| Compound | Symmetry | Method | Result |
|---|---|---|---|
| Pb<sub>3</sub>Sn<sub>2</sub>Se<sub>2</sub>Te<sub>3</sub> | R3m, #160 | GGA-PBEsol | volume of the unit cell (hexagonal axes) 912.4 Å³; number of formula units Z 3 |
| Y<sub>3</sub>Sb<sub>2</sub>Se | Immm, #71 | GGA-PBEsol | unit-cell volume 321.7 Å³; number of formula units Z 2; volume per atom 26.81 Å³ |
| Na<sub>3</sub>La<sub>3</sub>S<sub>3</sub>Te<sub>2</sub>Se | Cm, #8 | SevenNet-0 (machine-learned potential) | unit cell volume (Z = 2) 710.9 Å³ |
| Dy2S3 | Pnma | BLYP | volume of the unit cell 461.0 Å³; number of formula units Z 4; volume per atom 23.05 Å³ |
| In<sub>3</sub>P<sub>2</sub>As | C222, #21 | PET-OMat-S (machine-learned potential) | unit-cell volume 659.5 Å³; number of atoms in the cell 24 |
| Nb<sub>2</sub>MoO<sub>6</sub>(SO<sub>4</sub>)<sub>2</sub> | P-1, #2 | r2SCAN+rVV10 | cell volume V (38 atoms) 494.0 Å³; volume per atom 13.00 Å³ |
| nickel oxide (NiO) | P6<sub>3</sub>/mmc, #194 | r2SCAN+U | cell volume V 73.60 Å³; number of atoms in the cell 8 |
| YTa2Ru3 | P4/mmm | HISS | conventional cell volume 102.7 Å³; number of atoms in the cell 6 |
| C17H16N2O4S | P-1 | r2SCAN+rVV10 | unit-cell volume 743.2 Å³; number of formula units Z 2 |
| CsCl-type cesium hydride | - | r²SCAN | conventional cell volume (2 atoms) 55.71 Å³ |
| Sm2MnIr2 | C2/m | GGA-PBEsol | cell volume (Z = 4) 401.2 Å³ |
| HfZr<sub>2</sub>TiO<sub>8</sub> | Amm2, #38 | SevenNet-l3i5 (machine-learned potential) | unit cell volume 270.5 Å³; number of formula units Z 2 |
| Pb<sub>2</sub>SSe | R-3m, #166 | GGA-PBEsol | unit-cell volume (hexagonal axes) 330.7 Å³; number of formula units Z 3 |
| NiCo<sub>2</sub>Si<sub>6</sub> | Immm, #71 | MACE-MPA-0 (machine-learned potential) | cell volume 235.3 Å³; number of atoms in the cell 18 |
| PbAlCl<sub>5</sub> | C2/c, #15 | r2SCAN+rVV10 | cell volume V (28 atoms) 886.8 Å³ |
| HfW<sub>2</sub>O<sub>6</sub> | Pnma, #62 | r²SCAN | conventional cell volume 430.9 Å³; number of formula units Z 4 |